DFT results

Experimentally, AsSe (amorphous) at ambient pressure has an optical gap of 1.55 eV (298 K, photon energy where absorption coefficient is about 8 cm-1, optical transmission). At the vdW-DF-C09 level, AsSe (arsenic monoselenide) (Cmc21, No. 36) (P = 4.5 GPa) shows a theoretical bandgap energy of 0.0 eV.